monoclinic MnHgBr₃ (C2/m) by r2SCAN+U+rVV10 => electron effective mass 1.40 m_0
Cs2NiIClBr2 (Pm) by DFT (r2SCAN) (remark: doubtful) => electron effective mass 1.43 m_0
BaMgCdCl6 (P-31c) by r2SCAN+rVV10 => electron effective mass 0.58 m_0
tetragonal Ni₂Tl₂NaF₇ (I4/mmm) by r2SCAN+U => electron effective mass 0.83 m_0
Mg2V2I3Br5 (Cm) by r2SCAN+D3(BJ) (remark: not the ground state; doubtful) => electron effective mass 1.50 m_0
rhombohedral YHo₃Li₄S₈ (R3̄m) by DFT (r2SCAN) => electron effective mass 0.51 m_0
orthorhombic ZnSr₂As₂ (Ibam) by r2SCAN+rVV10 => electron effective mass 0.63 m_0
orthorhombic PdLu₂O₄ (Cmce) by DFT (r2SCAN) => electron effective mass 2.20 m_0
cubic ZrPbF₆ (Fm3̄m) by DFT-PBEsol => electron effective mass 1.13 m_0
tetragonal HgRbFrF₄ (I4mm) by DFT (r2SCAN) => electron effective mass 0.58 m_0
cubic Cr₄MnCdSe₈ (F4̄3m) by DFT (r2SCAN) => electron effective mass 0.62 m_0
monoclinic C₁₃H₁₄ClN₃O₂ (P2₁) by r2SCAN+rVV10 => electron effective mass 7.40 m_0
monoclinic ZnLa₂Se₄ (P2₁/m) by r2SCAN+rVV10 => electron effective mass 0.41 m_0
Cr2PaTiO8 (I-4m2) by r2SCAN+U => electron effective mass 1.20 m_0
Cu2InAlSe3S (P1) by DFT (r2SCAN) => electron effective mass 0.14 m_0
tetragonal GaLuH₄F₂ (I4/mmm) by EV93 (remark: doubtful) => electron effective mass 0.43 m_0
alpha-WCl₆, under an applied pressure of 6 GPa by HSE06+D3 (remark: doubtful) => electron effective mass 0.98 m_0
cubic YNaCs₂At₆ (Fm3̄m) by r2SCAN+rVV10 => electron effective mass 1.60 m_0
monoclinic PdHgTl₂Cl₆ (C2/m) by r2SCAN+rVV10 => electron effective mass 1.70 m_0
triclinic MoCuO₄ (P1̄) by DFT (r2SCAN) => electron effective mass 13.00 m_0
cubic NaClO₃ by DFT (r2SCAN) => electron effective mass 8.40 m_0
monoclinic Y₂SCl₄ (C2/c) by DFT (r2SCAN) => electron effective mass 1.70 m_0
tetragonal AlAsO₄ (I4̄) by DFT (r2SCAN) => electron effective mass 0.57 m_0
orthorhombic CuCsSe (Cmcm) by hybrid DFT (HSE06) => electron effective mass 0.39 m_0
monoclinic C₁₃H₁₇NO₄S (P2₁) by r2SCAN+rVV10 => electron effective mass 25.00 m_0
monoclinic AgBaAsS₃ (C2/m) by r2SCAN+rVV10 => electron effective mass 0.58 m_0
monoclinic FrHS₂O₆F₂ (C2/c) by DFT (r2SCAN) => electron effective mass 0.53 m_0
monoclinic ThTl₂As₂O₆ (C2/m) by r2SCAN+rVV10 => electron effective mass 0.95 m_0
rhombohedral Au₃AsS₃ (R3c) by DFT (r2SCAN) => electron effective mass 0.41 m_0
monoclinic Zn₂TeSe (Cm) by r2SCAN+rVV10 => electron effective mass 0.13 m_0
Sn12Ge11TeO48 (P2/m) by r2SCAN, without spin-orbit coupling, over all directions => electron effective mass 0.52 m_0
orthorhombic Zn₄BeS₄Se (Imm2) by DFT (r2SCAN) => electron effective mass 0.21 m_0